kotulskite (PdTe) by vdW-DF-C09 => volume of the unit cell (Z = 2) 86.26 Å³, volume per atom 21.57 Å³
V4TiC4 [I4/m] by HSE06 => unit cell volume 178.0 Å³, number of formula units Z 2
Fe6PdNi5 [Cmmm] by MACE-MPA-0 (machine-learned potential) => volume of the conventional unit cell (Z = 2) 283.9 Å³
CsNiCl3 [P63/mmc] by PBE => cell volume (10 atoms) 282.3 Å³, volume per atom 28.23 Å³